{"formula": "MgRu₂O₆", "sg": "P3̄1m", "case": "temp. 300 K", "xc": "r²SCAN", "frequency at 50% cumulative lattice thermal conductivity for 100 nm grains [1/cm]": 95, "frequency at 90% cumulative lattice thermal conductivity for 100 nm grains [1/cm]": 270}
{"formula": "Ba₂HI₂F", "sg": "P4̄m2", "case": "temp. 300 K", "xc": "r2SCAN+rVV10", "frequency at 50% cumulative lattice thermal conductivity for 100 nm grains [1/cm]": 56, "frequency at 90% cumulative lattice thermal conductivity for 100 nm grains [1/cm]": 87}
{"formula": "CuSb₃(PO₄)₆", "sg": "R3", "case": "temp. 300 K", "xc": "r²SCAN", "frequency at 50% cumulative lattice thermal conductivity for 100 nm grains [1/cm]": 65, "frequency at 90% cumulative lattice thermal conductivity for 100 nm grains [1/cm]": 237}
{"formula": "BaC₂O₂N₂", "sg": "R3̄c", "case": "temp. 300 K", "xc": "r²SCAN", "frequency at 50% cumulative lattice thermal conductivity for 100 nm grains [1/cm]": 44, "frequency at 90% cumulative lattice thermal conductivity for 100 nm grains [1/cm]": 109}
{"formula": "SiS₂", "sg": "Pna2₁", "case": "temp. 300 K", "xc": "r²SCAN", "frequency at 50% cumulative lattice thermal conductivity for 100 nm grains [1/cm]": 77, "frequency at 90% cumulative lattice thermal conductivity for 100 nm grains [1/cm]": 228}
{"formula": "Ge", "sg": "P4₃2₁2", "case": "temp. 300 K", "xc": "r²SCAN", "frequency at 50% cumulative lattice thermal conductivity for 100 nm grains [1/cm]": 64, "frequency at 90% cumulative lattice thermal conductivity for 100 nm grains [1/cm]": 140}
{"formula": "Gd3CuGeS7", "sg": "P63", "case": "at 600 K", "xc": "r²SCAN", "frequency at 50% cumulative lattice thermal conductivity for 100 nm grains [1/cm]": 40, "frequency at 90% cumulative lattice thermal conductivity for 100 nm grains [1/cm]": 98}
{"formula": "CoIn₂GeO₆", "sg": "R3", "case": "temp. 300 K", "xc": "r2SCAN+U", "frequency at 50% cumulative lattice thermal conductivity for 100 nm grains [1/cm]": 83, "frequency at 90% cumulative lattice thermal conductivity for 100 nm grains [1/cm]": 198}
{"formula": "Sr₂Mg(BO₃)₂", "sg": "C2/m", "case": "temp. 300 K", "xc": "r²SCAN", "frequency at 50% cumulative lattice thermal conductivity for 100 nm grains [1/cm]": 88, "frequency at 90% cumulative lattice thermal conductivity for 100 nm grains [1/cm]": 287}
{"formula": "Ca₂BiSbO₆", "sg": "R3", "case": "temp. 300 K", "xc": "r²SCAN", "frequency at 50% cumulative lattice thermal conductivity for 100 nm grains [1/cm]": 62, "frequency at 90% cumulative lattice thermal conductivity for 100 nm grains [1/cm]": 240}
{"formula": "AlCr₂VO₆", "sg": "R3", "case": "temp. 600 K", "xc": "r2SCAN+U", "frequency at 50% cumulative lattice thermal conductivity for 100 nm grains [1/cm]": 145, "frequency at 90% cumulative lattice thermal conductivity for 100 nm grains [1/cm]": 295}
{"formula": "BaV₄O₉", "sg": "P2/c", "case": "temp. 600 K", "xc": "r2SCAN+U", "frequency at 50% cumulative lattice thermal conductivity for 100 nm grains [1/cm]": 69, "frequency at 90% cumulative lattice thermal conductivity for 100 nm grains [1/cm]": 311}